Calculated properties

r²SCAN predicts that Sc3ZrGa12 (P4/mmm) has a width of the energy range where the principal components of Re ε differ in sign of 0.00 eV and an interband ε2 averaged over 800–2500 nm of 28.